Calculations on Al3 Au2 Hf3 Ir1 (P$\bar{6}$2m) (element: Au) with PBEsol, harmonic yield a root-mean-square displacement of Au along one axis at 298 K by PBEsol of 0.066 Å.